AlHf2 [P-62m]
functional: LDA
volume: 19.2 Å³/atom

Ca2Cu2Te3 [P-3m1]
functional: r²SCAN
volume: 26.8 Å³/atom

Fe5Ga2Mn5 [C2/m]
functional: r²SCAN
volume: 13.0 Å³/atom

BaGe2IrRu [I-4m2]
functional: r²SCAN
volume: 21.0 Å³/atom

Ga5Ti3 [Pmmm]
functional: LDA
volume: 14.7 Å³/atom

Sr2P [R-3m]
functional: r²SCAN
volume: 42.9 Å³/atom

ordered Si0.5Ge0.25Sn0.25 [Fmm2], uniaxially strained by +0.5% along [001]
functional: PBEsol
volume: 25.3 Å³/atom

Au3Ba5 [I4/mcm]
functional: r²SCAN
volume: 38.3 Å³/atom